Computed values

With DFT-r2SCAN, we obtain for NpO₆Rb₂Y₂ (C2/m) a magnetic moment per formula unit of 0.00 μB. With DFT-r2SCAN, we obtain for BeRe₂Si₃ (I4/mmm) a net magnetic moment of 0.00 μB per formula unit. Calculations on LiMnBiO (Pmma) with WC yield a net moment per formula unit of 0.00 μB. Calculations on Hf2Ti2SbAs (I4mm) with DFT-r2SCAN yield a magnetic moment per formula unit of 0.00 μB. Calculations on YCo2As2 (I4/mmm) with HSE03 yield a net magnetic moment of 2.00 μB/formula unit. Calculations on MgNa₂Nb₄O₈ (P2/m) with DFT-r2SCAN yield a total magnetic moment per formula unit of 0.00 μB. With r2SCAN+U, we obtain for Br₁₀Ce₂CsLa (I4/mmm) (remark: the magnetic order is undecided) a net magnetic moment of 2.00 μB per formula unit. Calculations on Ni₃P₅W (Pm) with r2SCAN+rVV10 yield a net moment per formula unit of 0.00 μB.